Computed values

Co3 Pd1 in P-6m2
functional: PBEsol
volume of the unit cell (4 atoms): 46.54 Å³
volume per atom: 11.64 Å³

Co1 Ir2 Mo1 in Amm2
functional: MS-B86bl
unit cell volume (Z = 4): 215.7 Å³

C1 Si7 in Cm
functional: r2SCAN
unit cell volume (Z = 2): 277.4 Å³
volume per atom: 17.34 Å³

Ba1 In2 Se5 Sr1 in Pca21
functional: r2SCAN
cell volume: 1115 Å³
number of formula units Z: 4

Nb1 O6 Rb1 U1 in Imma
functional: r2SCAN
cell volume V: 625.3 Å³
number of atoms in the cell: 36

Fe8 Hf3 In1 in R3m
functional: r2SCAN
cell volume V (hexagonal axes): 519.5 Å³
number of formula units Z: 3
volume per atom: 14.43 Å³

Na2Cd2O3 in I41md
functional: r2SCAN
cell volume V (28 atoms): 429.0 Å³
volume per atom: 15.32 Å³

InGa3Al2As6 in Pmm2
functional: PET-OMAD-S (machine-learned potential)
unit cell volume: 283.9 Å³
number of atoms in the cell: 12
volume per atom: 23.66 Å³

Ba2 Ca1 O6 in P21/c
functional: r2SCAN+rVV10
cell volume: 275.2 Å³
number of formula units Z: 2

Mn2Mo3O8 in P63mc
functional: optB86b-vdW
cell volume (26 atoms): 294.8 Å³
volume per atom: 11.34 Å³

rock-salt SrO
functional: revTPSS
unit cell volume: 139.0 Å³
number of formula units Z: 4

D019 WIr3
functional: PBEsol
volume of the unit cell: 114.4 Å³
number of atoms in the cell: 8